Computed values

## L12 Ir3Ti in Pm-3m
Ziman's formula (on r2SCAN's electron-phonon coupling, with PBEsol's spin-orbit correction) results
r2SCAN phonon-limited temperature coefficient of resistivity α at room temperature with any correction for spin-orbit coupling: 0.365 % per K

## In2KSb2 in R-3m, spin-orbit: if heavy
Ziman's formula (on r2SCAN's electron-phonon coupling, with PBEsol's spin-orbit correction) results
r2SCAN phonon-limited temperature coefficient of resistivity α at room temperature with any correction for spin-orbit coupling: 0.344 % per K